Calculated properties

Calculations on zirconium disilicide (P6_422, #181) with DFT (r2SCAN) yield an average energy of a set of vacancies of 2.27 eV.